Calculated properties

1. calcium indium sulfide (space group I-4, #82): r2SCAN+rVV10 crystal density 3.74 g/cm^3, cohesive energy 4.00 eV per atom; vs experimental value: CaIn2S4 (spinel, Fd-3m): density = 4.198 g/cm³ (X-ray density)
2. glassy Co<sub>63</sub>Nb<sub>13</sub>B<sub>24</sub>: r2SCAN meta-GGA (remark: a learned potential made the glass) volumetric mass density 8.30 g/cm^3
3. 80.2HfO<sub>2</sub>-19.8Nb<sub>2</sub>O<sub>5</sub> glass (mol%): r2SCAN+rVV10 (remark: a learned potential made the glass) volumetric mass density 7.60 g/cm^3
4. SrPtSn (space group Pnma, #62): r2SCAN+rVV10 crystal density 9.23 g/cm^3, decomposition energy (negative if stable) -44 meV atom⁻¹, cohesive energy 4.75 eV per atom, N(E<sub>F</sub>) 0.39 per eV per atom